Calculated properties

SnBiO2Cl [I4mm] | rev-vdW-DF2 | unit cell volume (Z = 2): 188.9 Å³